Computed values

## monoclinic Li2CdCl4 (C2)
a learned potential, harmonic, on a structure that the potential relaxed and DFT didn't results
ω_upper/ω_lower of the lowest phonon gap (MLIP, 1 if none): 1.13
ZPE (MLIP): 34.0 meV atom⁻¹
vibrational entropy at 298 K from a machine-learning potential: 233.1 J/(mol K)